Simulation summary

Task: estimate the HSE06 with spin-orbit coupling where it matters, at 300 K result for BaCdAsF in P4/nmm.
Answer: HSE06 hole DOS mass 1.04 m0